At the r2SCAN level, CeNiRuGe$_2$ (space group P4/nmm) shows a formation energy of -0.71 eV atom⁻¹.
As measured, PdSi (Pnma) has a band gap of 0 eV (B31, a metal, no gap). According to PBEsol+DMFT at 600 K with a fixed double counting, paramagnetic, MnP-type PdSi (space group Pnma) has a DMFT gap in the paramagnetic phase of 0.0 eV, a DFT+DMFT mass enhancement factor of 1.02, a Sommerfeld constant per formula unit calculated within DMFT of 1.1 mJ/(mol K²), a largest instantaneous local magnetic moment along one axis from DMFT of 0.77 μ_B and a largest long-lived local moment of the paramagnet along a single axis from dynamical mean-field theory of 0.02 μ_B.
Measurements on LaSi2 (I41/amd) find a density of 5 g/cm³ (tetragonal, ThSi2 type). According to r2SCAN, alpha-ThSi2-type LaSi2 (space group I41/amd) has a crystal density of 4.94 g/cm³, a cohesive energy of 5.13 eV atom⁻¹ and an electronic DOS g(E$_F$) of 0.445 per eV per atom.
According to HSE06 + spin-orbit coupling, Si/Si$_{0.375}$Ge$_{0.625}$, coherently strained to (001)-oriented Si$_{0.375}$Ge$_{0.625}$ has a ΔE$_c$ (Si$_{0.375}$Ge$_{0.625}$ relative to Si) of 0.561 eV, a ΔE$_v$ (Si relative to Si$_{0.375}$Ge$_{0.625}$) of -0.334 eV, a calculated bandgap of Si of 0.711 eV and a calculated bandgap of Si$_{0.375}$Ge$_{0.625}$ of 0.938 eV.
According to r2SCAN, L10 NbIr has a number of 4d electrons per niobium atom in filled states of 4.2, an occupied Nb 4d band centre relative to E$_F$ of -2.72 eV, a number of 5d electrons per iridium atom in filled states of 7.9 and an occupied Ir 5d band centre relative to E$_F$ of -3.22 eV.
At the r2SCAN+rVV10 level, Cs2Ge2S5 (space group C2/c) shows a hole effective mass at 6° from the normal to the bc plane of 5.3 m₀, a hole mass along the b-axis of 8.9 m₀ and a hole band mass in a direction inclined at 6° to [001] of 25 m₀.
At the r2SCAN level, Nb2Co3Cu (space group R-3m) (-1% biaxial strain in the (10-10) plane) shows a unit cell dimension c of 11.34 Å, a crystal density of 9.426 g/cm³, an avg. NN distance r$_{NN}$ of 2.467 Å, a shortest Nb–neighbor distance in the first coordination shell of 2.719 Å, a first-shell Nb bond distance (max.) of 2.925 Å and a strain along the (10$\bar{1}$0) plane normal of 0.792 %.
At the HSE06 level, ScZr$_2$N$_3$ (space group Immm) shows a calculated band gap E$_g$ of 0.00 eV.
According to r2SCAN, monoclinic HfPbK<sub>2</sub>Te<sub>4</sub> (space group P2/m) (pressure: 1 GPa) (remark: without LO-TO splitting) has an ω$_{max}$(Γ) of 161 1/cm.
According to r2SCAN+U, YNiBO4 (space group Pnma) has a volume of 9.7 Å^3/atom.
According to r2SCAN + spin-orbit coupling, spinel HgIn$_2$S$_4$ (remark: The undoped crystal's own electrons and holes change the coefficient by 10 μV/K or more up to 10¹⁹ per cm³ at 900 K, and the second set's often at heavier doping and lower temperature too. Those values hang on the gap, and on giving electrons and holes the same relaxation time. r2SCAN usually makes a gap too narrow. HSE06 gives these bands a gap of 1.42 eV) has an intrinsic electron or hole concentration at 600 K of 6.6e+15 cm⁻³ and an intrinsic electron or hole concentration at 900 K of 2.4e+17 cm⁻³.
At the HSE06 level, the point defect S$_\text{O}$ in a-Ga$_{0.4}$O$_{0.6}$ (mean over sites) (remark: this method failed its lab check; a learned potential made the glass; only 1 of 6 sites gave a value) shows a (0/-1) charge transition level above the VBM of 4.05 eV and a (0/-1) charge transition level below the CBM of -0.19 eV.
At the r2SCAN+rVV10 level, a (100) slab of Ag$_2$Te$_3$S (space group Cc) (Ag-terminated, with AgTe beneath) shows a vacuum work function of 4.99 eV.
At the DD-r2SCANH with spin-orbit coupling level, HgCdS$_2$ (space group P$\bar{4}$m2) shows a calculated band gap E$_g$ of 1.37 eV.
At the r2SCAN+U level, SrMn(SeO$_3$)$_2$ (space group P2$_1$/c) shows a slope of E$_g$ versus pressure of -30.0 meV/GPa, a calculated derivative of the band gap with respect to ln V of 1.04 eV, a calculated slope of the minimum direct gap vs. ln(V/V$_0$) of 0.85 eV, a logarithmic volume derivative of the magnetic moment of 0.03 and an inverse volume compressibility of 34.7 GPa.
At the r2SCAN+rVV10 with HSE06 band edges level, interstitial H in Sr4As2O (space group I4/mmm) (in the growth that favours it most) shows a formation energy ΔE$_f$ with the Fermi level at the center of the bandgap of 1.17 eV.
According to r2SCAN with HSE06 band edges, the point defect Al$_\text{Si}$ in Ca$_5$Si$_2$N$_6$ (space group C2/m) (site 4i at 0.33 0 0.43, in the growth that favours it most) (remark: further charges may be stable) has a formation energy ΔE$_f$ with the Fermi level at the center of the bandgap of -0.10 eV.
According to MS-PBEl, CdSnGeZnO$_4$ (space group Pm) (+3% shear strain between [010] and [001]) has an E$_{strained}$ − E$_{unstrained}$ of 1.108 meV atom⁻¹ and a tangential stress of 0.545 GPa.
At the r2SCAN+rVV10 level, MgPuI$_4$ (space group P2/m) shows a formation energy of -1.27 eV atom⁻¹.
According to r2SCAN, Ca$_4$PdIn (space group C2/c) has a calculated band gap E$_g$ of 0.00 eV.
According to r2SCAN, Sr$_2$Cu$_4$Ga$_3$Sn (space group P$\bar{4}$m2) has a volume of 19.5 Å^3/atom.
According to HSE06, C on Si's site next to a vacancy of Si in β-Si3N4 (space group P63/m) (remark: some electrons of C_Si–v_Si(-6) may be the host's own; C_Si–v_Si(-6) may not be converged; C_Si–v_Si can rearrange into a lower defect; shallow levels aren't counted) has a lowest stable net charge of -6 e.
According to r2SCAN+rVV10 with HSE06 band edges, Ca vacancy in C4H4CaO6 (space group C2/c) (in equilibrium with the phases into which the crystal would decompose) (remark: further charges may be stable) has a formation energy ΔE$_f$ with the Fermi level at the center of the bandgap of 2.60 eV.
At the PBEsol level, Sc2CuSi2 (space group P4/mbm) shows a softest optical mode frequency at q = 0 (negative if unstable) of 96.04 1/cm, a basal-plane resistivity due to electron-phonon scattering at 300 K of 37.98 μΩ-cm, an e-ph resistivity at 300 K (I ∥ c) of 34.63 μΩ-cm, an electron-phonon coupling strength λ of 0.362 and a mean free path of electrons at 300 K of 4.871 nm.
At the SevenNet-0 (machine-learned potential) level, α-TeO2 (space group P41212) (-2% uniaxial strain along [001]) shows an E$_{strained}$ − E$_{unstrained}$ of 1.081 meV atom⁻¹ and a tension-positive uniaxial stress of -1.139 GPa.
According to r2SCAN+rVV10, Rb2LiAlCl6 (space group Fm-3m) has an E above hull of 0.0 meV atom⁻¹, a cohesive energy of 3.64 eV atom⁻¹ and a crystal density of 2.96 g/cm³.
According to r2SCAN, CdBe$_4$S$_2$Se$_3$ (space group R3m) has a softest optical mode frequency at q = 0 (negative if unstable) of 44.13 1/cm, a direction-averaged optical dielectric constant of 5.511, a mean long-wavelength refractive index of 2.348 and a birefringence n$_∥$ − n$_⊥$ relative to the optic axis of 0.061.
According to PBEsol, MgZnBi$_4$Se$_8$ (space group R3m) (remark: doubtful: the gap is so narrow that the bands may be inverted) has an average electron effective mass of 0.25 m₀.
According to BEEF-vdW, CsRhS$_2$ (space group R3m) has a c$_{33}$ of 98.07 GPa, a c$_{44}$ of 26.69 GPa, a ν$_H$ of 0.264, a v$_L$ (polycrystal) of 4.382 km s⁻¹, a polycrystalline transverse sound velocity of 2.480 km s⁻¹ and a θ$_D$ from elastic constants of 287.5 K.
According to SevenNet-0 (machine-learned potential), a (100) slab of Ag$_2$GeTe$_3$ (space group Imm2) (8.9 Å film) has a surface energy σ of 0.15 J/m^2.
According to r2SCAN, the point defect Pd$_\text{Zr}$ (4-fold site) in Zr$_3$GeO$_8$ (space group I$\bar{4}$2m) (1 in 12) has a calculated gap between the highest occupied and lowest unoccupied levels of 1.726 eV.
In experiments on CrF4 (amorphous), the density is 2.89 g/cm³. At the r2SCAN+U+rVV10 level, α-CrF$_4$ shows an E above hull of 10 meV atom⁻¹ and a crystal density of 3.57 g/cm³.